r2SCAN run on Mg2Ti3O8 [P63mc], self-trapped hole finished: trapping energy E_trap = 0.96 eV, energy level above the valence band maximum = 2.30 eV, strain energy of the distorted lattice = 1.34 eV
r2SCAN run on rubidium hydrogen sulfate [Pc], self-trapped hole polaron finished: trapping energy E_trap = 1.24 eV, energy level above the valence band maximum = 3.13 eV, strain energy of the distorted lattice = 1.89 eV